First-principles data

Calculations on NaCu2MnTc4O12 in Immm with r²SCAN+U+rVV10 yield a magnetisation with spins free to turn of 0.20 T and a net moment per magnetic atom with spins free to turn of 0.51 μB.